According to r2SCAN+rVV10 with HSE06 band edges, a Eu atom occupying a Tm lattice site in TmOI in P4/nmm (in the growth that favours it most) has a formation energy ΔEf with the Fermi level at the center of the bandgap of 0.51 eV.
At the DFT (r2SCAN) level, Sc3SnC in Pm-3m shows a shear modulus μ of 88.4 GPa, a modulus of elasticity of 208 GPa, a Poisson's ratio of 0.18, a volumetric mass density of 4.77 g/cc, an incompressibility K of 108 GPa and a universal elastic anisotropy index of 0.02.
At the PET-MAD-S 1.6 (machine-learned potential) level, the (110) surface plane of calcium scandium hafnium nitride (CaScHf2N4) in Imma (6.9 Å film) shows a surface energy σ of 1.32 J/m2.
According to hybrid DFT (HSE06), the (010) surface of C12H12BIN8Pb in P-1 (ending in I over N, from the bulk band edges) has a surface ionization energy of 6.40 eV.
According to DFT (r2SCAN), the (301) surface of Fe5Ge2B in I4/mcm has a surface energy σ of 1.46 J/m2.
At the r2SCAN+rVV10 level, InAlP2S8 in P222 shows an avg. Bader charge (In) of 1.36 e, an avg. Bader charge (Al) of 2.36 e, an avg. Bader charge (P) of 1.45 e and an avg. Bader charge (S) of -0.83 e.
According to optB86b-vdW, GeS2 in I-42d has a theoretical maximum gap around the Fermi energy of 2.584 eV and a theoretical HOMO-LUMO energy gap ΔEHL of 2.584 eV. In the lab, GeS2 (amorphous) shows an optical gap of 3.2 eV (298 K, approximate).
At the DFT (r2SCAN) level, copper beryllium tin sulfide (Cu2BeSnS4) in I-42m shows an E_f of -0.61 eV per atom.